PBEsol+DMFT predicts that Ta2Ti3Ge (R-3m, No. 166) has a Sommerfeld coefficient of 20.772 mJ/(mol K²).
PBEsol+DMFT predicts that Ti2O (P4_2/mnm, No. 136) (keeping the Zr2O lattice) has a Sommerfeld coefficient of 9.411 mJ/(mol K²).
PBEsol+DMFT predicts that W2VSnS8 (Imm2, No. 44) (-1.5% biaxial strain parallel to (010)) has a Sommerfeld coefficient of 35.16 mJ/(mol K²).
PBEsol+DMFT predicts that TiPtNi2 (Cmcm, No. 63) has a Sommerfeld coefficient of 3.284 mJ/(mol K²).
PBEsol+DMFT gives K2NiF4-type Ba2RuO4 a Sommerfeld coefficient of 19.278 mJ/(mol K²).
PBEsol+DMFT predicts that CrSi (P2_13, No. 198) has a Sommerfeld coefficient of 9.358 mJ/(mol K²).
PBEsol+DMFT gives VFe3 (Pm-3m) (+0.5% uniaxial strain along [111]) a Sommerfeld coefficient of 47.32 mJ/(mol K²).
In the lab, unstrained CrB2 (P6/mmm) shows a Sommerfeld coefficient of 13.59 mJ/(mol K²). PBEsol+DMFT predicts that AlB2-type CrB2 ([1-100], [11-20] shear strain component = +1.5%) has a Sommerfeld coefficient of 18.141 mJ/(mol K²).
PBEsol+DMFT predicts that VO (P4/nmm, No. 129) has a Sommerfeld coefficient of 5.430 mJ/(mol K²).
PBEsol+DMFT gives La2Mo2C3 (C2/m, No. 12) (+3% biaxial strain parallel to (100), zero out-of-plane strain) a Sommerfeld coefficient of 5.509 mJ/(mol K²).
PBEsol+DMFT predicts that CaIrRuGe2 (I-4m2, No. 119) has a Sommerfeld coefficient of 6.515 mJ/(mol K²).
PBEsol+DMFT predicts that Fe3CoSn8 (P422, No. 89) has a Sommerfeld coefficient of 158.6 mJ/(mol K²).
PBEsol+DMFT gives Zr2NbAg (P4/mmm, No. 123) a Sommerfeld coefficient of 11.432 mJ/(mol K²).
PBEsol+DMFT gives Mo3VS8 (P-6m2, No. 187) (-1.5% biaxial strain parallel to (0001)) a Sommerfeld coefficient of 11.30 mJ/(mol K²).
PBEsol+DMFT predicts that Ni6AlCu (C2/m, No. 12) has a Sommerfeld coefficient of 51.784 mJ/(mol K²).
PBEsol+DMFT predicts that IrCo2Cu2Al (Imm2, No. 44) has a Sommerfeld coefficient of 57.402 mJ/(mol K²).